Y₅Cu₂Zn [I4/mcm] / DFT-r2SCAN / μ_Zn: 0.04 μ_B
FePd₂Ag [R3m] / DFT-r2SCAN / μ_Fe: 3.31 μ_B
Rb₂KVH₆ [Fm3̄m] / DFT-r2SCAN / μ_V: 1.32 μ_B
Y10Ge3Te3 [P-62m] / DFT-r2SCAN / μ_Ge: -0.05 μ_B
MnNi₆Rh [P4/mmm] / DFT-r2SCAN / μ_Mn: 3.65 μ_B / μ_Rh: 0.97 μ_B
RbTl2TiCl6 [P-1] / r²SCAN+U+rVV10 / μ_Ti: 0.83 μ_B
PuHCl4 [P-1] / r²SCAN+rVV10 / μ_Pu: 4.70 μ_B
NaTlUSe3 [P21/m] / r²SCAN+rVV10 / μ_U: 1.98 μ_B